Computed values

Compound, Space group, Theory, Result
CsErSe2, R-3m, r²SCAN+rVV10, G-modulus 26 GPa; elastic modulus (E) 64 GPa
RbScMnCl6, P312, PBEsol, compression modulus 18 GPa